compound; symmetry; system; theory; remark; net spin magnetization integrated over the cell [Bohr magnetons]; largest atomic spin magnetic moment [Bohr magnetons]
Al2 Ga3 N4 P1; Cm; Mg replacing Al (MgAl) (site 1 of 2), 1 in every 6 substituted; LDA; doubtful; 0.000; 0.000
ordered Cs0.4Li0.6I; C2/m; Te replacing I (TeI) (3-fold site), Te doping level: 10%; vdW-DF-cx; -; 1; 0.785